Hg₂SnCl₆ (mercury tin chloride) [C2/m, monoclinic] by r2SCAN+rVV10 -> cell volume V 478.8 Å³, number of formula units Z 2
LaFe₁₂B₆ (lanthanum iron boride) [R3̄m, rhombohedral] by r2SCAN meta-GGA -> volume of the unit cell (hexagonal axes, Z = 3) 610.5 Å³
chalcopyrite CuAlS2 [I-42d] by r2SCANh -> unit cell volume (16 atoms) 294.1 Å³, volume per atom 18.38 Å³
defect chalcopyrite Ga₂CdSe₄ by DFT (PBE) -> unit cell volume (Z = 2) 378.0 Å³, volume per atom 27.00 Å³
rock-salt BaS by DFT (PBE) -> cell volume V (Z = 4) 265.5 Å³
Sc-Ag-Zn compound Sc₅Ag₄Zn [P4/mmm, tetragonal] by r2SCAN meta-GGA -> unit cell volume (Z = 1) 196.2 Å³
Li₂AlReO₆ (lithium aluminum rhenium oxide) [R3, rhombohedral] by r2SCAN meta-GGA -> conventional cell volume (hexagonal axes, Z = 3) 277.2 Å³, volume per atom 9.240 Å³
VSr₃PO₈ [R3m, rhombohedral] by PBE0 -> volume of the unit cell (hexagonal axes, Z = 3) 526.1 Å³
Cd2Te3O8 [P1] by r2SCAN meta-GGA -> unit-cell volume (Z = 1) 224.6 Å³
Ca₂MnTc₃O₉ (calcium manganese technetium oxide) [Pnma, orthorhombic] by r2SCAN+U -> conventional cell volume (60 atoms) 678.6 Å³
SrNaPo₃ [Cmcm, orthorhombic] by r2SCAN+rVV10 -> cell volume (20 atoms) 697.8 Å³, volume per atom 34.89 Å³
KTlI₂ (potassium thallium iodide) [P4/mmm, tetragonal] by DFT (PBE) -> conventional cell volume (4 atoms) 160.6 Å³
W3Hf2Si10 [C2/m] by DFT (PBEsol) -> conventional cell volume 428.8 Å³, number of formula units Z 2
ScCu2 [P6/mmm] by r2SCAN meta-GGA -> unit cell volume 46.47 Å³, number of atoms in the cell 3
Pd-Ir-Co compound Pd₃IrCo₆ [Pm, monoclinic] by DFT (PBEsol) -> volume of the conventional unit cell (Z = 1) 122.8 Å³
Cr3Co [Immm] by DFT (PBEsol) -> unit cell volume (Z = 2) 87.53 Å³, volume per atom 10.94 Å³
Sr₂CdS₃ (strontium cadmium sulfide) [Immm, orthorhombic] by DFT (PBEsol) -> unit cell volume (12 atoms) 291.0 Å³
Ti₄Be₅Si₃ (titanium beryllium silicide) [Amm2, orthorhombic] by r2SCAN meta-GGA -> cell volume V 281.3 Å³, number of atoms in the cell 24
tetragonal Ni₂BaAs₂ by DFT (PBEsol) -> unit cell volume (10 atoms) 193.0 Å³
Mn₃Sn₂O₂ (manganese tin oxide) [R3̄m, rhombohedral] by SCAN (remark: doubtful) -> volume of the unit cell (hexagonal axes, 21 atoms) 378.1 Å³, volume per atom 18.01 Å³
Hf-W-Mn compound HfWMn₄ [F4̄3m, cubic] by r2SCAN meta-GGA -> volume of the conventional unit cell 351.6 Å³, number of atoms in the cell 24
Al₄PtNiIr₄Mn₂Ti₄ [I4̄2m, tetragonal] by MACE-MPA-0 (machine-learned potential) -> unit cell volume 450.2 Å³, number of formula units Z 2, volume per atom 14.07 Å³
YRhGaSb₃ (yttrium rhodium gallium antimonide) [P3m1, trigonal] by r2SCAN+rVV10 -> volume of the conventional unit cell (Z = 12) 1760 Å³
VPbO2 [R-3m] by r2SCAN meta-GGA -> unit cell volume (hexagonal axes) 173.8 Å³, number of atoms in the cell 12